First-principles data

r²SCAN+rVV10 gives amorphous Si67N33 at 2.723 g/cm³ (remark: a learned potential made the glass) a Young's modulus of 166.301 GPa, a mean coordination of 3.667, a mean bond length of 2.028 Å, a formation energy of -0.440 eV/atom and a pressure of 1.187 GPa.

r²SCAN+rVV10 predicts that a-SiN₁.₁₇₄ (2.964 g/cm3) (remark: a learned potential made the glass) has a Young's modulus of 260.292 GPa, a mean bond length of 1.793 Å, a formation energy of -0.983 eV/atom and a pressure of -4.132 GPa.

r²SCAN+rVV10 predicts that a-SiCN:H (36 at.% Si, 20 at.% C, 23 at.% N and 21 at.% H, 2.176 g/cm3) (remark: a learned potential made the glass) has a Young's modulus of 135.308 GPa, a mean bond length of 1.837 Å, a formation energy of -0.350 eV/atom and a pressure of -5.634 GPa.